Te2O3F2 (P-1), N_O defect, 2i position, fractional coordinates 0.39, 0.15, 0.07 by r2SCAN+rVV10 with HSE06 band edges (remark: further charges may be stable) => emission linewidth at 300 K for electron capture by the 0 charge state 0.67 eV
Ba2Sb2Te (I4/mmm) by r2SCAN+rVV10 => 5d-projected local density of states at the Fermi level per eV per barium atom 0.13, 5s-projected local density of states at the Fermi level per eV per antimony atom 0.032, 5p-projected local density of states at the Fermi level per eV per antimony atom 0.26, 5s-projected local density of states at the Fermi level per eV per tellurium atom 0.00, 5p-projected local density of states at the Fermi level per eV per tellurium atom 0.004
MgNi2Ga(110) (P4/mmm), 8.3 Å thick by LDA (remark: doubtful) => density of states within about 0.2 eV of the Fermi energy 0.491 states/eV per atom
ErSb(100) deposited on SrPo(100) by r2SCAN+rVV10 => minimum atom–atom distance between film and substrate 3.38 angstrom, interface dipole 0.41 eV
SrCr5Se8 (Cm) by HSE06 => computed bandgap energy 0.00 eV
Cs2NaAsBr6 (Fm-3m) by r2SCAN+rVV10 => max. NQR freq. (Br) 114 MHz
SrScPt2Zn2 (P-3m1) by r²SCAN => second-order elastic constant C11 132 GPa, second-order elastic constant C12 99.4 GPa, second-order elastic constant C13 47.0 GPa, second-order elastic constant C33 92.6 GPa, second-order elastic constant C44 23.0 GPa, second-order elastic constant C14 1.9 GPa
SrCa3IrO6 (C2) by r²SCAN => Vzz(Sr) -5.41 ×10²¹ V/m², Sr-site field-gradient asymmetry parameter 0.64, magnitude of the Sr quadrupole coupling constant 39.9 MHz, max. NQR freq. (Sr) 6.43 MHz